{"formula": "SnGe", "sg": "F-43m", "xc": "r²SCAN", "number of electrons in occupied 4p states per Ge atom": 2.8, "centroid of the occupied Ge 4p PDOS (EF = 0) [eV]": -3.22}
{"formula": "Zr₂PdGa₃", "sg": "P6₃/mmc, No. 194", "xc": "r²SCAN", "number of electrons in occupied 4p states per Ga atom": 2.3, "centroid of the occupied Ga 4p PDOS (EF = 0) [eV]": -3.57}
{"formula": "CaAgAuSn", "sg": "F-43m", "xc": "r²SCAN", "number of electrons in occupied 4d states per Ag atom": 9.9, "centroid of the occupied Ag 4d PDOS (EF = 0) [eV]": -5.19, "number of electrons in occupied 5d states per Au atom": 9.8, "centroid of the occupied Au 5d PDOS (EF = 0) [eV]": -4.70, "number of electrons in occupied 5s states per Sn atom": 1.7, "centroid of the occupied Sn 5s PDOS (EF = 0) [eV]": -7.44}
{"formula": "Y2TiInN", "sg": "P4/mmm", "xc": "r²SCAN", "number of electrons in occupied 5p states per In atom": 2.6, "centroid of the occupied In 5p PDOS (EF = 0) [eV]": -1.85, "number of electrons in occupied 2p states per N atom": 4.2, "centroid of the occupied N 2p PDOS (EF = 0) [eV]": -4.25}
{"formula": "TlPuSn₂Br₈", "sg": "P1̄, No. 2", "xc": "r2SCAN+U", "number of electrons in occupied 5s states per Sn atom": 1.9, "VBM-referenced center of mass of the occupied Sn 5s partial DOS [eV]": -5.05, "number of electrons in occupied 5p states per Sn atom": 1.4, "number of electrons in occupied 4p states per Br atom": 5.3, "VBM-referenced center of mass of the occupied Br 4p partial DOS [eV]": -2.12}
{"formula": "LaPd4In6", "sg": "P-6m2", "xc": "r²SCAN", "number of electrons in occupied 5s states per In atom": 1.1, "centroid of the occupied In 5s PDOS (EF = 0) [eV]": -5.78, "number of electrons in occupied 5p states per In atom": 2.0, "centroid of the occupied In 5p PDOS (EF = 0) [eV]": -3.31}
{"formula": "Y₈GeBi₃Te₄", "sg": "R3̄m, No. 166", "xc": "r2SCAN+rVV10", "number of electrons in occupied 4d states per Y atom": 2.1, "number of electrons in occupied 4s states per Ge atom": 1.4, "centroid of the occupied Ge 4s PDOS (EF = 0) [eV]": -8.57, "number of electrons in occupied 4p states per Ge atom": 3.3, "centroid of the occupied Ge 4p PDOS (EF = 0) [eV]": -2.14, "number of electrons in occupied 6s states per Bi atom": 1.6}
{"formula": "Sr₂Ca₂Cu₃GaO₉", "sg": "Ima2, No. 46", "xc": "r²SCAN", "number of electrons in occupied 3d states per Cu atom": 9.2, "centroid of the occupied Cu 3d PDOS (EF = 0) [eV]": -2.81, "number of electrons in occupied 4s states per Ga atom": 0.5, "centroid of the occupied Ga 4s PDOS (EF = 0) [eV]": -5.43, "number of electrons in occupied 4p states per Ga atom": 0.8, "centroid of the occupied Ga 4p PDOS (EF = 0) [eV]": -3.09}
{"formula": "Cs₂KThAt₆", "sg": "P4/mmm, No. 123", "xc": "r2SCAN+rVV10", "number of electrons in occupied 5p states per Cs atom": 6.0, "centroid of the occupied Cs 5p PDOS (EF = 0) [eV]": -11.35, "number of electrons in occupied 3p states per K atom": 5.8, "centroid of the occupied K 3p PDOS (EF = 0) [eV]": -16.15, "number of electrons in occupied 6d states per Th atom": 2.7, "centroid of the occupied Th 6d PDOS (EF = 0) [eV]": -3.93}
{"formula": "Ba₂CuTi₂F₁₄", "sg": "C2/c, No. 15", "xc": "r2SCAN+U", "number of electrons in occupied 2p states per F atom": 5.6, "VBM-referenced center of mass of the occupied F 2p partial DOS [eV]": -2.68}
{"formula": "LaSbO4", "sg": "P21/c", "xc": "r²SCAN", "number of electrons in occupied 5p states per Sb atom": 1.1, "VBM-referenced center of mass of the occupied Sb 5p partial DOS [eV]": -4.15, "number of electrons in occupied 2p states per O atom": 4.9, "VBM-referenced center of mass of the occupied O 2p partial DOS [eV]": -1.83}
{"formula": "Ca2InSn2", "sg": "P4/mbm", "xc": "r²SCAN", "number of electrons in occupied 5p states per Sn atom": 3.4, "centroid of the occupied Sn 5p PDOS (EF = 0) [eV]": -2.32}
{"formula": "Ni₇SbP₂", "sg": "I4/mmm, No. 139", "xc": "r²SCAN", "number of electrons in occupied 3p states per P atom": 3.9, "centroid of the occupied P 3p PDOS (EF = 0) [eV]": -5.83}
{"formula": "RbScW2O8", "sg": "P-3m1", "xc": "r²SCAN", "number of electrons in occupied 4p states per Rb atom": 6.0, "VBM-referenced center of mass of the occupied Rb 4p partial DOS [eV]": -7.93, "number of electrons in occupied 3d states per Sc atom": 1.1, "VBM-referenced center of mass of the occupied Sc 3d partial DOS [eV]": -2.75, "number of electrons in occupied 5d states per W atom": 3.2, "VBM-referenced center of mass of the occupied W 5d partial DOS [eV]": -3.31}
{"formula": "Ca₂Pt₄Ga₃Si", "sg": "P4̄m2, No. 115", "xc": "r²SCAN", "number of electrons in occupied 5d states per Pt atom": 9.0, "centroid of the occupied Pt 5d PDOS (EF = 0) [eV]": -3.88, "number of electrons in occupied 4s states per Ga atom": 1.3, "centroid of the occupied Ga 4s PDOS (EF = 0) [eV]": -6.94, "number of electrons in occupied 4p states per Ga atom": 2.4, "centroid of the occupied Ga 4p PDOS (EF = 0) [eV]": -3.59}
{"formula": "boron fluoride oxide (BOF)", "sg": "Cm, No. 8", "xc": "r2SCAN+rVV10", "number of electrons in occupied 2p states per B atom": 1.0, "VBM-referenced center of mass of the occupied B 2p partial DOS [eV]": -4.20, "number of electrons in occupied 2p states per O atom": 4.9, "VBM-referenced center of mass of the occupied O 2p partial DOS [eV]": -2.33, "number of electrons in occupied 2p states per F atom": 5.5, "VBM-referenced center of mass of the occupied F 2p partial DOS [eV]": -3.00}
{"formula": "La8CoIrAu2", "sg": "P2/m", "xc": "r²SCAN", "number of electrons in occupied 5d states per Ir atom": 7.9, "centroid of the occupied Ir 5d PDOS (EF = 0) [eV]": -2.96, "number of electrons in occupied 5d states per Au atom": 9.5, "centroid of the occupied Au 5d PDOS (EF = 0) [eV]": -5.13}
{"formula": "Sr₂RhC₂", "sg": "P3̄m1, No. 164", "xc": "r²SCAN", "number of electrons in occupied 4d states per Rh atom": 8.6, "centroid of the occupied Rh 4d PDOS (EF = 0) [eV]": -2.69, "number of electrons in occupied 2p states per C atom": 3.4, "centroid of the occupied C 2p PDOS (EF = 0) [eV]": -5.38}
{"formula": "CePtSn", "sg": "P-62m", "xc": "r²SCAN", "number of electrons in occupied 5d states per Ce atom": 2.2, "centroid of the occupied Ce 5d PDOS (EF = 0) [eV]": -2.98, "number of electrons in occupied 4f states per Ce atom": 1.2, "centroid of the occupied Ce 4f PDOS (EF = 0) [eV]": -0.37, "number of electrons in occupied 5d states per Pt atom": 8.9, "centroid of the occupied Pt 5d PDOS (EF = 0) [eV]": -3.82}
{"formula": "CaAc₄Se₇", "sg": "Cm, No. 8", "xc": "r2SCAN+rVV10", "number of electrons in occupied 6d states per Ac atom": 1.8, "number of electrons in occupied 5f states per Ac atom": 0.5, "VBM-referenced center of mass of the occupied Ac 5f partial DOS [eV]": -2.38, "number of electrons in occupied 4p states per Se atom": 4.7, "VBM-referenced center of mass of the occupied Se 4p partial DOS [eV]": -1.62}
{"formula": "orthorhombic TiPd martensite", "xc": "r²SCAN", "number of electrons in occupied 3d states per Ti atom": 2.8, "centroid of the occupied Ti 3d PDOS (EF = 0) [eV]": -1.77, "number of electrons in occupied 4d states per Pd atom": 9.2, "centroid of the occupied Pd 4d PDOS (EF = 0) [eV]": -3.81}
{"formula": "Al₂(PO₄)(OH)₃", "sg": "C2/m, No. 12", "xc": "r²SCAN", "number of electrons in occupied 3p states per Al atom": 0.7, "VBM-referenced center of mass of the occupied Al 3p partial DOS [eV]": -4.41, "number of electrons in occupied 1s states per H atom": 0.3, "VBM-referenced center of mass of the occupied H 1s partial DOS [eV]": -6.19, "number of electrons in occupied 3p states per P atom": 1.1, "VBM-referenced center of mass of the occupied P 3p partial DOS [eV]": -5.19}
{"formula": "ordered W₀.₅Mo₀.₅Co₃", "sg": "Pmm2, No. 25", "xc": "r²SCAN", "number of electrons in occupied 5d states per W atom": 5.1, "centroid of the occupied W 5d PDOS (EF = 0) [eV]": -3.29, "number of electrons in occupied 4d states per Mo atom": 5.4, "centroid of the occupied Mo 4d PDOS (EF = 0) [eV]": -3.15, "number of electrons in occupied 3d states per Co atom": 7.8, "centroid of the occupied Co 3d PDOS (EF = 0) [eV]": -2.35}
{"formula": "Sc₃SbSe₂", "sg": "C2/c, No. 15", "xc": "r²SCAN", "number of electrons in occupied 3d states per Sc atom": 1.9, "centroid of the occupied Sc 3d PDOS (EF = 0) [eV]": -3.10, "number of electrons in occupied 5s states per Sb atom": 1.6, "centroid of the occupied Sb 5s PDOS (EF = 0) [eV]": -10.28, "number of electrons in occupied 5p states per Sb atom": 4.1, "centroid of the occupied Sb 5p PDOS (EF = 0) [eV]": -3.19}
{"formula": "IrPd₅", "sg": "P6̄m2, No. 187", "xc": "r²SCAN", "number of electrons in occupied 5d states per Ir atom": 7.8, "centroid of the occupied Ir 5d PDOS (EF = 0) [eV]": -3.35, "number of electrons in occupied 4d states per Pd atom": 9.2, "centroid of the occupied Pd 4d PDOS (EF = 0) [eV]": -2.67}
{"formula": "Ca₂Rh₃IrSi₄", "sg": "P4̄m2, No. 115", "xc": "r²SCAN", "number of electrons in occupied 4d states per Rh atom": 8.5, "centroid of the occupied Rh 4d PDOS (EF = 0) [eV]": -3.25, "number of electrons in occupied 5d states per Ir atom": 8.2, "centroid of the occupied Ir 5d PDOS (EF = 0) [eV]": -3.54, "number of electrons in occupied 3p states per Si atom": 2.9, "centroid of the occupied Si 3p PDOS (EF = 0) [eV]": -3.92}
{"formula": "C27H34N6RuSi3", "sg": "R3", "xc": "r2SCAN+rVV10", "number of electrons in occupied 3p states per Si atom": 1.8, "VBM-referenced center of mass of the occupied Si 3p partial DOS [eV]": -2.90, "number of electrons in occupied 2p states per C atom": 3.0, "VBM-referenced center of mass of the occupied C 2p partial DOS [eV]": -5.04}
{"formula": "C₁₃H₁₁Cl₃O₂S₄Zn", "sg": "P1̄, No. 2", "xc": "r2SCAN+rVV10", "number of electrons in occupied 3d states per Zn atom": 10, "VBM-referenced center of mass of the occupied Zn 3d partial DOS [eV]": -5.57, "number of electrons in occupied 1s states per H atom": 0.6, "VBM-referenced center of mass of the occupied H 1s partial DOS [eV]": -6.09, "number of electrons in occupied 2p states per C atom": 2.7, "VBM-referenced center of mass of the occupied C 2p partial DOS [eV]": -5.67}
{"formula": "denningite-type MnTe₂O₅", "xc": "r2SCAN+U", "number of electrons in occupied 2p states per O atom": 5.0, "VBM-referenced center of mass of the occupied O 2p partial DOS [eV]": -3.94}
{"formula": "Zn₃Ga", "sg": "Pm3̄m, No. 221", "xc": "r²SCAN", "number of electrons in occupied 3d states per Zn atom": 10, "centroid of the occupied Zn 3d PDOS (EF = 0) [eV]": -7.90, "number of electrons in occupied 4s states per Ga atom": 1.7, "centroid of the occupied Ga 4s PDOS (EF = 0) [eV]": -6.57, "number of electrons in occupied 4p states per Ga atom": 3.3, "centroid of the occupied Ga 4p PDOS (EF = 0) [eV]": -4.05}
{"formula": "Pb₃SnTe₄", "sg": "Pm3̄m, No. 221", "xc": "r2SCAN+rVV10", "number of electrons in occupied 5s states per Te atom": 1.8, "VBM-referenced center of mass of the occupied Te 5s partial DOS [eV]": -11.51, "number of electrons in occupied 5p states per Te atom": 4.4, "VBM-referenced center of mass of the occupied Te 5p partial DOS [eV]": -2.87}
{"formula": "NiPtZn₃Sn₂", "sg": "P6₃/mmc, No. 194", "xc": "r²SCAN", "number of electrons in occupied 3d states per Ni atom": 9.1, "centroid of the occupied Ni 3d PDOS (EF = 0) [eV]": -1.97, "number of electrons in occupied 5d states per Pt atom": 9.1, "centroid of the occupied Pt 5d PDOS (EF = 0) [eV]": -3.96, "number of electrons in occupied 3d states per Zn atom": 10, "centroid of the occupied Zn 3d PDOS (EF = 0) [eV]": -7.71}